First-principles data

Q: What does r2SCAN+rVV10 with HSE06 band edges give for the Pnnm FeAs2(101)/I4/mmm Sr3Ti2O7(001) heterointerface?
A: The ΔE_v (FeAs2 relative to Sr3Ti2O7) is 2.58 eV and the ΔE_c (FeAs2 relative to Sr3Ti2O7) is 0.450 eV.

Task: estimate the r2SCAN+rVV10 with HSE06 band edges result for the Fm-3m LiBr(110)/I-42d CuGaSe2(110) heterointerface.
Answer: ΔE_v (LiBr relative to CuGaSe2) -2.53 eV and ΔE_c (LiBr relative to CuGaSe2) 2.24 eV

Task: estimate the r2SCAN+rVV10 with HSE06 band edges result for the P2_13 RuSi(110)/F-43m SiGe(110) heterointerface.
Answer: ΔE_v (RuSi relative to SiGe) -0.00987 eV and ΔE_c (RuSi relative to SiGe) -0.322 eV

Q: What does r2SCAN+rVV10 with HSE06 band edges give for the P4_2/mnm MgF2(100)/I4_1/amd ZrSiO4(110) heterointerface, lattice match 2?
A: The ΔE_v (MgF2 relative to ZrSiO4) is -2.64 eV and the ΔE_c (MgF2 relative to ZrSiO4) is 0.498 eV.

Task: estimate the r2SCAN+rVV10 with HSE06 band edges result for P63/mmc WSe2(0001) on Pnma SrY2O4(100).
Answer: ΔE_v (WSe2 relative to SrY2O4) 0.0853 eV and ΔE_c (WSe2 relative to SrY2O4) -3.80 eV

Q: What does r2SCAN+rVV10 with HSE06 band edges give for Pnnm RuSb2(110) on P-4m2 InGaP2(112) [zincblende (110)]?
A: The ΔE_v (RuSb2 relative to InGaP2) is 0.14 eV and the ΔE_c (RuSb2 relative to InGaP2) is -1.12 eV.

Q: What does r2SCAN+rVV10 with HSE06 band edges give for the Pm-3m SrZrO3(110)/R-3c NdAlO3(11-20) heterointerface (remark: 4f levels left out)?
A: The ΔE_v (SrZrO3 relative to NdAlO3) is -0.13 eV and the ΔE_c (SrZrO3 relative to NdAlO3) is -0.96 eV.

Task: estimate the r2SCAN+rVV10 with HSE06 band edges result for the P4/nmm AcOCl(001)/Pm-3m SrZrO3(100) heterointerface.
Answer: ΔE_v (AcOCl relative to SrZrO3) -1.10 eV and ΔE_c (AcOCl relative to SrZrO3) -0.253 eV